Simulation summary

Formula	Symmetry	Case	Theory	Remark	Result
rutile germanium(IV) oxide	P42/mnm	S dopant on an O site (SO)	hybrid DFT (HSE06)	-	transition level above valence band (+1/0) 1.34 eV; transition level below conduction band (+1/0) 2.39 eV
elemental silicon	-	Cu–Zn complex (Cu_i–Zn_Si)	hybrid DFT (HSE06)	-	transition level above valence band (+1/0) 0.06 eV; transition level below conduction band (+1/0) 1.09 eV; transition level above valence band (0/-1) 0.36 eV; transition level below conduction band (0/-1) 0.78 eV
TiSn9O20	C2/m	Sn vacancy (VSn), atomic position 4i: 0.4, 0, 0.9	hybrid DFT (HSE06)	-	transition level above valence band (-3/-4) 2.09 eV; transition level below conduction band (-3/-4) 1.18 eV
LaPS4	I41/acd	N dopant on a S site (NS), Wyckoff site 32g, x = 0.07, y = 0.0, z = 0.84	r2SCAN+rVV10 with HSE06 band edges	-	transition level above valence band (0/-1) 0.90 eV; transition level below conduction band (0/-1) 2.63 eV
Sr2VN3	C2/c	S dopant on a N site (S_N), 8f (0.22, 0.34, 0.37)	DD-RSH-CAM	further charges may be stable	transition level above valence band (+1/0) 1.75 eV
non-crystalline aluminum-oxygen (40 at.% Al and 60 at.% O)	-	Li interstitial (Li_i), site-averaged	DFT (r2SCAN)	the same calculation in HSE06 failed its lab check; a learned potential made the glass	transition level above valence band (+1/0) 4.35 eV
BaCaZnP2	Cmc21	Zn vacancy	DD-RSH-CAM	-	transition level above valence band (+4/-2) 0.28 eV; transition level below conduction band (+4/-2) 0.98 eV
BeSeO3·H2O	P212121	Ga dopant on a Be site (GaBe)	hybrid DFT (HSE06)	-	transition level above valence band (+1/-1) 4.15 eV; transition level below conduction band (+1/-1) 2.43 eV
chalcopyrite lithium aluminum ditelluride	-	Te on the Al site (TeAl)	hybrid DFT (HSE06)	-	transition level above valence band (+3/+1) 0.10 eV; transition level below conduction band (+3/+1) 2.98 eV; transition level above valence band (+1/0) 1.05 eV; transition level below conduction band (+1/0) 2.03 eV; transition level above valence band (0/-1) 1.44 eV; transition level below conduction band (0/-1) 1.64 eV
orthorhombic magnesium germanium nitride	-	native Ge interstitial (Ge_i)	r2SCAN with HSE06 band edges	-	transition level above valence band (0/-1) 3.17 eV; transition level below conduction band (0/-1) 0.97 eV
KCuZrSe3	Cmcm	K vacancy (VK)	r2SCAN with HSE06 band edges	-	transition level above valence band (0/-1) 0.00 eV; transition level below conduction band (0/-1) 1.01 eV
Na4AgF5	Immm	S dopant on a F site (SF), Wyckoff 2d, x = 0.5, y = 0, z = 0.5	hybrid DFT (HSE06)	further charges may be stable	transition level above valence band (0/-1) 1.49 eV; transition level below conduction band (0/-1) 2.19 eV
C	Fd-3m	N on C's site next to a vacancy of C	hybrid DFT (HSE06)	-	transition level above valence band (+1/0) 0.87 eV; transition level below conduction band (+1/0) 4.43 eV; transition level above valence band (0/-1) 2.60 eV; transition level below conduction band (0/-1) 2.70 eV; transition level above valence band (-1/-2) 4.89 eV; transition level below conduction band (-1/-2) 0.41 eV
amorphous ZnSnO3	-	P on Sn's site, mean over sites	DFT (r2SCAN)	the same calculation in HSE06 failed its lab check; a learned potential made the glass; only 3 of 6 sites gave a value	transition level above valence band (+1/-1) 2.03 eV
BaMgO2	P4/nmm	H interstitial (H_i)	DD-RSH-CAM	-	transition level above valence band (+1/-1) 4.26 eV; transition level below conduction band (+1/-1) 1.40 eV
dirubidium tungstate	C2/m	F dopant on an O site (FO), atomic position 4i: 0.41, 0, 0.65	r2SCAN with HSE06 band edges	-	transition level above valence band (+1/0) 3.93 eV; transition level below conduction band (+1/0) 2.25 eV; transition level above valence band (0/-1) 5.28 eV; transition level below conduction band (0/-1) 0.89 eV
SrZr(PO4)2	P-1	Sr vacancy (VSr)	r2SCAN with HSE06 band edges	-	transition level above valence band (-1/-2) 2.19 eV; transition level below conduction band (-1/-2) 3.91 eV
Cu2SiSeS2	Imm2	Al dopant on a Si site (AlSi)	r2SCAN with HSE06 band edges	-	transition level above valence band (0/-1) 0.06 eV; transition level below conduction band (0/-1) 1.21 eV
CaCu2O4	I41/a	H interstitial (H_i)	r2SCAN with HSE06 band edges	-	transition level above valence band (+1/0) 2.04 eV; transition level below conduction band (+1/0) 0.22 eV
Cs2LiScCl6	R-3m	Cs vacancy (VCs), 6c site (0, 0, 0.29)	r2SCAN+rVV10 with HSE06 band edges	further charges may be stable	transition level above valence band (0/-1) 1.29 eV; transition level below conduction band (0/-1) 4.12 eV
monoclinic ZrO2	P21/c	F on O's site next to La on Zr's site	PBE0	the host may rearrange around F_O–La_Zr(+2)	transition level above valence band (+2/+1) 0.68 eV
Al4SbAs3	P-43m	Sb on the Al site (SbAl)	DD-RSH-CAM	-	transition level above valence band (+2/+1) 0.88 eV; transition level below conduction band (+2/+1) 0.60 eV
hafnium(IV) oxide	Pca21	H–Ta complex (H_i–Ta_Hf)	PBE0	some electrons of Ta_Hf–H_i(-5) may be the host's own; some electrons of Ta_Hf–H_i(-6) may be the host's own; Ta_Hf–H_i(-6) may not be converged	transition level above valence band (-5/-6) 6.12 eV
4H-SiC	P63mc	interstitial Co	DD-RSH-CAM	-	transition level above valence band (+2/+1) 0.68 eV; transition level below conduction band (+2/+1) 2.68 eV